Computed values

Calculations on the (110) surface of Sc2TiO5 (Cmcm) with G₀W₀@r2SCAN, with the vacuum from r2SCAN yield a surface ionisation energy by G0W0 at the most stable face of 7.72 eV and a surface electron affinity by G0W0 at the most stable face of 2.32 eV.